{"formula": "CoGaAl2", "sg": "P42/mnm", "xc": "r2SCAN meta-GGA", "conventional cell volume [Å³]": 240.6, "number of formula units Z": 4, "volume per atom [Å³]": 15.04}
{"formula": "Cs2Sr2W2O9", "sg": "P-3m1, no. 164", "xc": "r2SCAN meta-GGA", "unit cell volume (Z = 1) [Å³]": 227.7, "volume per atom [Å³]": 15.18}
{"formula": "Cu2TeI6", "sg": "R-3", "xc": "optB88-vdW", "volume of the conventional unit cell (hexagonal axes, Z = 3) [Å³]": 1007}
{"formula": "B2 CoFe", "xc": "rev-vdW-DF2", "cell volume [Å³]": 22.39, "number of formula units Z": 1, "volume per atom [Å³]": 11.20}
{"formula": "C17H11LaO11", "sg": "P-1, no. 2", "xc": "r²SCAN+rVV10", "cell volume [Å³]": 790.4, "number of formula units Z": 2}
{"formula": "ordered K0.5Na0.5CaBr3", "sg": "R3, no. 146", "xc": "PET-OMAD-S (machine-learned potential)", "unit cell volume (hexagonal axes) [Å³]": 970.5, "number of atoms in the cell": 30}
{"formula": "SrZn2", "sg": "Fd-3m, no. 227", "xc": "revPBE", "unit cell volume [Å³]": 577.6, "number of formula units Z": 8}
{"formula": "Cd5S2SeTe2", "sg": "R-3m, no. 166", "xc": "PET-MAD-S 1.6 (machine-learned potential)", "cell volume (hexagonal axes) [Å³]": 712.4, "number of formula units Z": 3}
{"formula": "Sb3AsO2S4", "sg": "Cm, no. 8", "xc": "rVV10", "unit cell volume [Å³]": 442.1, "number of atoms in the cell": 20, "volume per atom [Å³]": 22.11}
{"formula": "SnCSi", "sg": "P-3m1, no. 164", "xc": "MACE-MPA-0 (machine-learned potential)", "conventional cell volume [Å³]": 104.9, "number of formula units Z": 2, "volume per atom [Å³]": 17.49}
{"formula": "Ru", "xc": "EAM (force field)", "unit cell volume [Å³]": 27.16, "number of atoms in the cell": 2}
{"formula": "KLuTe4", "sg": "P4/nbm", "xc": "PET-OMat-S (machine-learned potential)", "cell volume [Å³]": 410.8, "number of formula units Z": 2}
{"formula": "PbBeS2", "sg": "R-3m", "xc": "DFT (PBEsol)", "unit cell volume (hexagonal axes, Z = 3) [Å³]": 216.7}
{"formula": "VCrIr3", "sg": "P-1, no. 2", "xc": "r2SCAN meta-GGA", "unit cell volume (Z = 2) [Å³]": 137.2}
{"formula": "FeAu2Ga", "sg": "Fm-3m, no. 225", "xc": "DFT (PBEsol)", "remark": "not the ground state", "conventional cell volume (16 atoms) [Å³]": 245.0}
{"formula": "TiNbSi2As2", "sg": "P4mm", "xc": "rev-vdW-DF2", "cell volume V [Å³]": 96.86, "number of atoms in the cell": 6}